DFT results

compound & symmetry & functional & result \\
\hline
1T-RhTe2 & P-3m1, no. 164 & r2SCAN+rVV10 & conventional cell volume 71.97 Å³; number of formula units Z 1 \\
Cu4AuZn4 & I4/mmm, no. 139 & r²SCAN & conventional cell volume 236.0 Å³; number of formula units Z 2 \\
NaNbO3 & R3c, no. 161 & GGA-PBEsol & conventional cell volume (hexagonal axes, Z = 6) 357.5 Å³ \\
HgZn4Se3Te2 & C2, no. 5 & SevenNet-0 (machine-learned potential) & conventional cell volume 545.2 Å³; number of formula units Z 2; volume per atom 27.26 Å³ \\
Cs2InBSe6 & P1, no. 1 & r2SCAN+rVV10 & conventional cell volume 315.4 Å³; number of atoms in the cell 10 \\
Co2GaGe & Fm-3m, no. 225 & r²SCAN & conventional cell volume 188.5 Å³; number of atoms in the cell 16 \\
Y2Sb6Si2B9N9Te6 & P3, no. 143 & r2SCAN+D4 & conventional cell volume 756.2 Å³; number of formula units Z 1 \\
Hf3TiS4Se4 & P-3m1 & r2SCAN+D3(BJ) & conventional cell volume 274.4 Å³; number of atoms in the cell 12 \\